Within r2SCAN+U, Mg2NiNb2O8 (C2/c) is found to have a magnetic moment of 0.15 μB/atom.